First-principles data

CsNbI6 (space group R-3m)
functional: DFT (PBEsol)
lowest q = 0 optical phonon frequency ν_opt (minus sign if imaginary): -26.01 cm-1

Mo2IrNi (space group Pmmm)
functional: MACE-MPA-0 (machine-learned potential)
lowest q = 0 optical phonon frequency ν_opt (minus sign if imaginary): 98.51 cm-1

D019 Ni3Sn, +1.6% equibiaxial strain in (0001)
functional: r2SCAN meta-GGA
lowest q = 0 optical phonon frequency ν_opt (minus sign if imaginary): 93.96 cm-1

vanadium disulfide (space group R-3m)
functional: rVV10
remark: not the ground state; doubtful
lowest q = 0 optical phonon frequency ν_opt (minus sign if imaginary): 207.9 cm-1

Ca3GaAsO3 (space group P63/mmc)
functional: r2SCAN+D4
lowest q = 0 optical phonon frequency ν_opt (minus sign if imaginary): -216.0 cm-1

TiPd2 (space group I4/mmm), +1% axial strain in the [100] direction
functional: r2SCAN meta-GGA
lowest q = 0 optical phonon frequency ν_opt (minus sign if imaginary): 135.9 cm-1

MgCdSi2P4 (space group I-4), -2.4% biaxial strain in the (001) plane
functional: DFT (PBEsol)
lowest q = 0 optical phonon frequency ν_opt (minus sign if imaginary): 78.70 cm-1

MgZn3S3Se (space group P3m1)
functional: DFT (PBEsol)
lowest q = 0 optical phonon frequency ν_opt (minus sign if imaginary): 49.87 cm-1
Tr(κL)/3 at 300 K: 12.61 W/(m·K)
phonon thermal conductivity κph in the plane normal to c at 300 K: 14.32 W/(m·K)
lattice contribution to the c-axis thermal conductivity at 300 K: 9.203 W/(m·K)
directionally averaged lattice thermal conductivity at 300 K without isotope scattering: 13.10 W/(m·K)

η-AuSn4 (space group Ccce)
functional: MACE-MPA-0 (machine-learned potential)
lowest q = 0 optical phonon frequency ν_opt (minus sign if imaginary): 15.51 cm-1

LaY4Cu (space group P4/mmm)
functional: DFT (PBEsol)
lowest q = 0 optical phonon frequency ν_opt (minus sign if imaginary): 53.39 cm-1
phonon-induced electrical resistivity parallel to the basal plane at 300 K: 72.94 μΩ·cm
300 K lattice-scattering resistivity along c: 230.5 μΩ·cm
λ: 1.018
mean free path le of conduction electrons at 300 K: 1.513 nm

BaPdAgGa (space group R3m)
functional: HSE12s
lowest q = 0 optical phonon frequency ν_opt (minus sign if imaginary): 52.53 cm-1

NbPt2Cu (space group Pmmm), on the lattice of WPt2Cu
functional: HSE06 hybrid DFT
lowest q = 0 optical phonon frequency ν_opt (minus sign if imaginary): 105.2 cm-1

Ca3Cu2 (space group Immm)
functional: HSE06 hybrid DFT
lowest q = 0 optical phonon frequency ν_opt (minus sign if imaginary): 67.58 cm-1

MgPb4S5 (space group R3m)
functional: PET-OMAD-S (machine-learned potential)
lowest q = 0 optical phonon frequency ν_opt (minus sign if imaginary): -32.12 cm-1

WMoIr2Ni4 (space group Amm2)
functional: PET-OMat-S (machine-learned potential)
lowest q = 0 optical phonon frequency ν_opt (minus sign if imaginary): 98.19 cm-1

Ta2W5 (space group R-3m)
functional: EAM (force field)
lowest q = 0 optical phonon frequency ν_opt (minus sign if imaginary): 116.9 cm-1